[r2SCAN] MgGaAlGe (Pm): energy above the hull (EAH) = 175 meV atom⁻¹, E_coh = 2.97 eV/atom, total DOS at the Fermi energy = 0.27 per eV per atom, bare electronic specific heat coefficient γ = 2.60 mJ/(mol K²), crystallographic density Dx = 4.35 g/cm³